First-principles data

PbFe₂As₂O₁₀H₂ (C2/m, No. 12) was studied in r2SCAN+U, where its effective mass of holes at an angle of 13° to [101] equals 1.1 m_0, its b-axis hole mass mh,b equals 1.6 m_0 and its effective mass of holes at an angle of 2° to [101̄] equals 5.1 m_0.
In₂SbP (P4̄m2, No. 115) was studied in r2SCAN+rVV10, where its B0 equals 56 GPa.
Within r2SCAN meta-GGA, garnet-type Sc₂Ca₃Ge₃O₁₂ is found to have an average phonon frequency of the Ca atoms of 215 cm⁻¹, an average phonon frequency of the Sc atoms of 297 cm⁻¹, an average phonon frequency of the Ge atoms of 299 cm⁻¹ and an average phonon frequency of the O atoms of 455 cm⁻¹.
Within a dielectric-dependent hybrid+SOC, the interface of β-AlGaO₃ with β-(Al₀.₂₅Ga₀.₇₅)₂O₃, (010) orientation, at the in-plane lattice constant of β-Al₁.₅In₀.₂₅Ga₀.₂₅O₃ (remark: this method failed a lab check: barrier for holes) is found to have an Ev(β-AlGaO3) - Ev(β-(Al0.25Ga0.75)2O3) of -0.086 eV.